Computed values

Lu15Bi16ReO48 in P1
functional: r2SCAN meta-GGA
unit-cell volume (80 atoms): 1211 Å³

L12 NiPt3 in Pm-3m
functional: rev-vdW-DF2
unit-cell volume: 57.34 Å³
number of formula units Z: 1

K2PdTe2 in Immm, #71
functional: DFT (PBE)
cell volume V (10 atoms): 337.2 Å³
volume per atom: 33.72 Å³

CuTe2 (copper ditelluride) in Pnnm, #58
functional: r2SCAN meta-GGA
unit cell volume (Z = 2): 150.4 Å³
volume per atom: 25.07 Å³

Na2AuAs in Cmcm, #63
functional: r2SCAN meta-GGA
cell volume (Z = 4): 358.4 Å³
volume per atom: 22.40 Å³

La3Sc2InN6 in P3m1, #156
functional: DFT (PBE)
conventional cell volume (Z = 1): 182.9 Å³

TaNbO5 in I4mm, #107
functional: MACE-MPA-0 (machine-learned potential)
unit cell volume: 271.7 Å³
number of atoms in the cell: 14

Sr2CaO3 in P-3m1
functional: HSE06 hybrid DFT
cell volume V: 95.87 Å³
number of formula units Z: 1

ScAl5N6 in R32, #155
functional: DFT (PBE)
conventional cell volume (hexagonal axes, Z = 3): 379.8 Å³

SnGe in R-3m, #166
functional: DFT (PBE)
cell volume (hexagonal axes, 12 atoms): 359.0 Å³

ZrNbMoN5 in Pnma
functional: r2SCAN meta-GGA
cell volume V (32 atoms): 423.4 Å³

NaAu4Bi2 in R-3m
functional: DFT (PBE)
conventional cell volume (hexagonal axes): 479.1 Å³
number of formula units Z: 3

BaCuSb in P63/mmc
functional: HSE06 hybrid DFT
volume of the unit cell (Z = 2): 176.6 Å³

Si2O3(OH)2·3H2O in P1, #1
functional: r²SCAN+rVV10
unit cell volume (18 atoms): 190.4 Å³

GaAl2BN4 in Pc
functional: r2SCAN meta-GGA
volume of the unit cell: 809.6 Å³
number of formula units Z: 10

C14H14N4Se6 in P-1
functional: r²SCAN+D3(BJ)-ATM
cell volume (38 atoms): 427.4 Å³

Ir2ZnGa in I4/mmm, #139
functional: HSE06 hybrid DFT
unit cell volume (8 atoms): 108.9 Å³

Ge3S2Te in P-3m1, #164
functional: DFT (PBE)
cell volume V: 133.9 Å³
number of formula units Z: 1
volume per atom: 22.31 Å³

Ti3Ir in Cmcm
functional: r²SCAN+SOC
cell volume: 249.0 Å³
number of formula units Z: 4

Y3AlSe2 in Immm, #71
functional: r²SCAN-L
unit-cell volume (12 atoms): 299.3 Å³

Cu2SiSe2Te in Imm2, #44
functional: r2SCAN meta-GGA
conventional cell volume (Z = 2): 268.9 Å³

ZrV2 in I4/mmm
functional: HSE06 hybrid DFT
unit cell volume (Z = 2): 98.85 Å³

Ni3CuSn2 in P6/mmm, #191
functional: DFT (PBEsol)
unit cell volume (6 atoms): 94.01 Å³

MoCuAl4 in I4/mmm, #139
functional: DFT (PBEsol)
cell volume V (Z = 2): 208.2 Å³